## tetragonal BaPd2InSb (space group #129)
r2SCAN+rVV10 results
average Bader charge of Ba: 1.28 e
average Bader charge of Pd: -0.76 e
average Bader charge of In: 0.27 e
average Bader charge of Sb: -0.03 e

## orthorhombic La2Co2Sn (space group #65)
r2SCAN results
average Bader charge of La: 1.33 e
average Bader charge of Co: -0.76 e
average Bader charge of Sn: -1.14 e

## Na2NiNpO6 (space group I4/mmm)
r2SCAN+U results
E_hull: 124 meV per atom
theoretical density: 5.97 g/cm^3
formation energy with SOC: -2.101 eV per atom

## TiC(100)/1L-GeSe
r2SCAN+rVV10 with HSE06 band edges results
remark: the sheet didn't stay whole; this method failed a lab check: a barrier's change between two contacts, against spectra
Schottky barrier height for electrons: 1.54 eV
Schottky barrier height for holes: 0.335 eV

## tetragonal Sc3AgAu2 (space group #123)
r2SCAN results
shear modulus of elasticity: 39.7 GPa
elastic modulus: 106 GPa
transverse contraction ratio: 0.33
theoretical density: 9.02 g/cm^3
bulk modulus −V(∂P/∂V): 106 GPa
universal anisotropy index A^U: 0.64

## trigonal RbAlAsH (space group #156)
optPBE-vdW results
wavenumber of the lowest-lying optical phonon at the Brillouin zone centre (negative if imaginary): 82.00 cm-1

## triclinic Er2(C2O4)(HPO3)2·4H2O (space group #2)
r2SCAN results
static ε_r: 6.1

## orthorhombic Ba2BiScO5 (space group #36), conduction-band electrons
HSE06 + spin-orbit coupling results
absolute Seebeck coefficient S(T = 600 K) at doping level N = 1e+18 cm⁻³: -684 μV K⁻¹
absolute Seebeck coefficient S(T = 600 K) at doping level N = 1e+19 cm⁻³: -486 μV K⁻¹
absolute Seebeck coefficient S(T = 600 K) at doping level N = 1e+20 cm⁻³: -288 μV K⁻¹
absolute Seebeck coefficient S(T = 600 K) at doping level N = 1e+21 cm⁻³: -99 μV K⁻¹

## monoclinic CsK3Ag2As2 (space group #6)
PBEsol results
remark: doubtful
reciprocal of the direction-averaged inverse hole effective mass: 3.141 m0

## orthorhombic Nb12Sn3Bi (space group #47)
r2SCAN results
optical reflectivity R at 450 nm: 54 %
optical reflectivity R at 550 nm: 55 %
optical reflectivity R at 633 nm: 57 %
optical reflectivity R at 650 nm: 57 %

## LiTlPdF6 (space group P42nm)
r2SCAN results
conduction-band effective mass parallel to the ab plane: 0.75 m0
electron effective mass along c: 0.70 m0

## trigonal Ge5SnS5Se (space group #156)
MACE-MPA-0 (machine-learned potential) results
bulk modulus B: 37 GPa